DFT results

1. Al2Ga2Bi2O9 (Pbam, orthorhombic): r2SCAN theoretical direct band gap with SOC 3.39 eV
2. HfH2P2O6 (P-3m1, trigonal): r²SCAN+rVV10 theoretical direct band gap with SOC 5.43 eV